crystal & space group & functional & result \\
\hline
Rb$_2$In$_4$IClBr$_4$ & Cmmm, No. 65 & HSE06 & unit cell volume 959.6 Å³; number of formula units Z 2; volume per atom 39.98 Å³ \\
HgZn2S2Se & P3m1 & HSE06 & unit cell volume (Z = 1) 137.7 Å³ \\
Ba$_2$Ga$_4$Se$_3$STe$_4$ & Pm, No. 6 & r²SCAN & conventional cell volume 457.7 Å³; number of formula units Z 1; volume per atom 32.69 Å³ \\
Os9Fe3B5 & Amm2 & GGA-PBE & unit-cell volume (34 atoms) 397.5 Å³ \\
NbMoB$_3$ & Cmcm, No. 63 & GGA-PBE & unit-cell volume 194.6 Å³; number of formula units Z 4 \\
Ba$_2$Hf$_{13}$O$_{22}$ & Cmce, No. 64 & r2SCAN+rVV10 & unit cell volume (Z = 4) 1924 Å³ \\
Y3ScC2Te2 & P3m1 & GGA-PBEsol & unit-cell volume 164.7 Å³; number of formula units Z 1 \\
C$_{20}$H$_{10}$N$_4$S$_2$ & P$\bar{1}$, No. 2 & HSE06+D3(BJ) & unit cell volume 400.0 Å³; number of atoms in the cell 36 \\
CdZn$_2$Se$_3$ & Imm2, No. 44 & r2SCAN+rVV10 & unit cell volume (Z = 2) 290.9 Å³ \\
HgZn4S4Te & Cm & GGA-PBEsol & unit-cell volume 437.5 Å³; number of formula units Z 2 \\
Al4BAs5 & R3m & PET-OMAD-S (machine-learned potential) & unit cell volume (hexagonal axes, Z = 3) 631.9 Å³ \\
Cd$_2$Ge$_2$AsP$_3$ & C2, No. 5 & r²SCAN & volume of the conventional unit cell 369.9 Å³; number of formula units Z 2 \\
Th3Sb4 & I-43d & r2SCAN+rVV10 & conventional cell volume (Z = 4) 840.3 Å³; volume per atom 30.01 Å³ \\
Mg$_2$VO$_3$ & P$\bar{3}$m1, No. 164 & r²SCAN & unit cell volume (6 atoms) 56.70 Å³ \\
LiSb$_3$O$_4$F$_2$ & Amm2, No. 38 & B1WC & cell volume 306.4 Å³; number of formula units Z 2 \\
W$_5$AuBi & Pm, No. 6 & r²SCAN & unit cell volume 1317 Å³; number of formula units Z 10 \\
LaY5P6 & C2/m & GGA-PBEsol & volume of the conventional unit cell (24 atoms) 546.1 Å³; volume per atom 22.75 Å³ \\
W$_3$GaC$_2$ & P6$_3$/mmc, No. 194 & PET-OMAD-S (machine-learned potential) & unit cell volume (12 atoms) 145.8 Å³ \\
V3AuB5 & P-3m1 & r²SCAN & volume of the conventional unit cell 166.0 Å³; number of formula units Z 2 \\
PbCd$_2$SSe$_2$ & P$\bar{3}$m1, No. 164 & GGA-PBE & unit cell volume (Z = 1) 147.4 Å³ \\
In$_2$GeTe & I$\bar{4}$2d, No. 122 & SG4 & unit cell volume (Z = 4) 514.0 Å³ \\
PtNi & R-3m & GGA-PBEsol & volume of the conventional unit cell (hexagonal axes, Z = 3) 77.86 Å³; volume per atom 12.98 Å³ \\
TaPtAl & I4mm, No. 107 & HSE03 & cell volume (Z = 2) 92.86 Å³ \\
InGa2Al3Sb6 & R3 & r²SCAN & volume of the conventional unit cell (hexagonal axes) 1086 Å³; number of atoms in the cell 36 \\